[PET-MAD-S 1.6 (machine-learned potential)] orthorhombic AgHg₂BSe₂S₂ in Pmn2₁, orthorhombic: frequency of the highest optical mode at Γ in the computed cell = 617.7 cm-1, E_mix (ref. AgHg₂BS₄ and AgHg₂BSe₄, both Pmn21) = -6.458 meV/atom
[PET-OMat-S (machine-learned potential)] monoclinic MgCd₃SeTe₃ in C2, monoclinic, same cell size and shape as MgMn₃SeTe₃ (remark: doubtful): frequency of the highest optical mode at Γ in the computed cell = 290.3 cm-1
[r2SCAN] monoclinic SnGeSSe in Cm, monoclinic: frequency of the highest optical mode at Γ in the computed cell = 237.0 cm-1
[r2SCAN] monoclinic Pb₂SnSTe₂ in Cm, monoclinic (remark: doubtful: the cells may differ in a second way, such as a distortion that only some of them made, so their differences needn't come from the stated change): frequency of the highest optical mode at Γ in the computed cell = 185.8 cm-1